Simulation summary

| crystal | space group | method | result |
|---|---|---|---|
| Pd2InSn2 | Pmmn | r²SCAN | cell volume V 206.3 Å³; number of formula units Z 2; volume per atom 20.63 Å³ |
| tetragonal CuAuPd2 | P4/mmm | PBEsol | unit cell volume 57.40 Å³; number of formula units Z 1 |
| monoclinic Fe5B2 | C2/c | r²SCAN | unit-cell volume (28 atoms) 273.3 Å³ |
| trigonal NbLiO3 | - | r²SCAN | volume of the conventional unit cell (hexagonal axes) 317.4 Å³; number of formula units Z 6 |
| trigonal In3Zn5 | P3m1 | PBEsol | volume of the unit cell (8 atoms) 151.0 Å³ |
| hexagonal Re2N | P63/mmc | r²SCAN | volume of the conventional unit cell 68.46 Å³; number of formula units Z 2 |
| trigonal Sn5S7 | P-3m1 | rev-vdW-DF2 | unit-cell volume 280.9 Å³; number of formula units Z 1 |
| NiAu4Ag | P4/mmm | SevenNet-l3i5 (machine-learned potential) | conventional cell volume 101.6 Å³; number of atoms in the cell 6 |
| monoclinic Ir3RhGe2Si2 | Pm | r²SCAN | unit cell volume (Z = 1) 118.1 Å³; volume per atom 14.76 Å³ |
| B2 RhSm | - | r²SCAN | conventional cell volume 42.35 Å³; number of formula units Z 1 |
| monoclinic OsGe2 | C2/m | r2SCAN+rVV10 | volume of the conventional unit cell (12 atoms) 186.7 Å³ |
| rhombohedral LaCs2S2 | R-3m | r2SCAN+rVV10 | conventional cell volume (hexagonal axes, Z = 3) 631.4 Å³ |
| orthorhombic PtCoLa2 | Amm2 | r²SCAN | unit-cell volume 193.5 Å³; number of formula units Z 2 |
| tetragonal SnGa2S | I-42d | r2SCAN+SOC | unit cell volume 399.8 Å³; number of formula units Z 4 |
| trigonal Zn2MgTe3 | P3m1 | PET-MAD-S 1.6 (machine-learned potential) | cell volume V (Z = 1) 180.9 Å³ |
| tetragonal Hg2NiRh | P4/mmm | r²SCAN | volume of the conventional unit cell 64.10 Å³; number of formula units Z 1; volume per atom 16.03 Å³ |
| trigonal MoNbSi4C6 | P3m1 | HSE12s | conventional cell volume 134.8 Å³; number of atoms in the cell 12 |
| monoclinic Si | C2/m | PET-OMat-S (machine-learned potential) | unit cell volume (16 atoms) 339.8 Å³ |
| rhombohedral GaAl3P2Bi2 | R3m | PBEsol | unit cell volume (hexagonal axes) 617.1 Å³; number of formula units Z 3; volume per atom 25.71 Å³ |
| monoclinic GaInSc2O6 | Cm | PBEsol | unit cell volume (20 atoms) 251.7 Å³; volume per atom 12.58 Å³ |
| monoclinic ordered Ge0.625Si0.375 | Cm | GFN1-xTB (tight binding) | cell volume 375.1 Å³; number of atoms in the cell 16 |
| trigonal In3Zn2 | P-3m1 | LDA | cell volume (5 atoms) 107.7 Å³ |
| rhombohedral HfGa2MgO6 | R3 | PBEsol | conventional cell volume (hexagonal axes) 315.3 Å³; number of atoms in the cell 30 |
| rhombohedral Ga3AlIn4O12 | R3 | MACE-MPA-0 (machine-learned potential) | cell volume V (hexagonal axes, 60 atoms) 672.8 Å³ |